Computed values

inverse perovskite InLu₃N | r²SCAN | density of states at the Fermi level: 0.37 per eV per atom
rhombohedral Pt₂RhGe₃ [R-3c] | r²SCAN | density of states at the Fermi level: 0.40 per eV per atom
hexagonal Mn₆CaP₄ [P-6m2] | r²SCAN | density of states at the Fermi level: 0.52 per eV per atom
orthorhombic Zn₂Cu₂La₃Si₄ [Immm] | r²SCAN | density of states at the Fermi level: 0.38 per eV per atom
monoclinic Al₂Zn₄Sr₃ [C2/m] | r²SCAN | density of states at the Fermi level: 0.51 per eV per atom
tetragonal BiSn₂Sr [P4/mmm] | r2SCAN+rVV10 | density of states at the Fermi level: 0.63 per eV per atom
cubic Ir₄ScY [F-43m] | r²SCAN | density of states at the Fermi level: 0.59 per eV per atom
Zr8C4O3 [C2/m] | r²SCAN | density of states at the Fermi level: 0.34 per eV per atom
monoclinic AgPt₈Rh₂ [C2/m] | r²SCAN | density of states at the Fermi level: 1.26 per eV per atom
monoclinic Ni₈SbAs₂ [C2/m] | r²SCAN | density of states at the Fermi level: 0.44 per eV per atom
AuNb2Te4 [C2/m] | r2SCAN+rVV10 | density of states at the Fermi level: 0.57 per eV per atom
Mg2GaSi [P21/m] | r²SCAN | density of states at the Fermi level: 0.19 per eV per atom
cubic Cu₄RhY [F-43m] | r²SCAN | density of states at the Fermi level: 0.57 per eV per atom
orthorhombic Bi₃TeO₇ [C222₁] | r²SCAN | density of states at the Fermi level: 0.14 per eV per atom
hexagonal Sn₂Al₃FeZr₃ [P-62m] | r²SCAN | density of states at the Fermi level: 0.44 per eV per atom
orthorhombic Pd₂Ba₃Sb₃ [Cmcm] | r2SCAN+rVV10 | density of states at the Fermi level: 0.22 per eV per atom
orthorhombic ordered Ta₀.₅Nb₀.₅Mo₂ [Cmmm] | r²SCAN | density of states at the Fermi level: 0.41 per eV per atom
ScPd4Ga3 [R-3m] | r²SCAN | density of states at the Fermi level: 0.38 per eV per atom
rhombohedral Y₈SiTe₃S₃ [R-3m] | r2SCAN+rVV10 | density of states at the Fermi level: 0.40 per eV per atom
SrMgAu2Zn [I-4m2] | r²SCAN | density of states at the Fermi level: 0.45 per eV per atom
tetragonal InAg₂Mg₃ [P4/mmm] | r²SCAN | density of states at the Fermi level: 0.30 per eV per atom
trigonal Ta₂CeK₃O₉ [P-3m1] | r²SCAN | density of states at the Fermi level: 0.35 per eV per atom
orthorhombic Ce₂RbS₄ [Pnma] | r2SCAN+rVV10 | density of states at the Fermi level: 1.52 per eV per atom
orthorhombic Ba₄PAt₃ [Cmmm] | r2SCAN+rVV10 | density of states at the Fermi level: 0.49 per eV per atom